Simulation summary

formula, space group, case, method, computed Kane parameter Ep for the transition across the lowest direct bandgap [eV]
InBr (indium(I) bromide), #63, -, r2SCAN+rVV10, 2.91
K₂Cd(SeO₃)₂, #166, -, DFT-r2SCAN, 0.40
Bi₂ICl, #12, "gap: HSE06, wavelength: 589, thickness: 500", r2SCAN+rVV10, 1.21
Ba₂TiSnO₆, #225, -, DFT-r2SCAN, 0.00